First-principles data

According to DFT-r2SCAN, orthorhombic SrZnP (#62) has a Zn 3d electron count per atom (filled states) of 10, a normalized first moment of the occupied Zn 3d projected density of states about EF of -6.97 eV, a P 3p electron count per atom (filled states) of 4.8 and a normalized first moment of the occupied P 3p projected density of states about EF of -1.80 eV.

At the DFT-r2SCAN level, La2Pd4Ge3Si (P-4m2) shows a La 5d electron count per atom (filled states) of 2.1, a normalized first moment of the occupied La 5d projected density of states about EF of -2.51 eV, a La 4f electron count per atom (filled states) of 0.2, a normalized first moment of the occupied La 4f projected density of states about EF of -1.99 eV, a Pd 4d electron count per atom (filled states) of 9.2 and a normalized first moment of the occupied Pd 4d projected density of states about EF of -3.70 eV.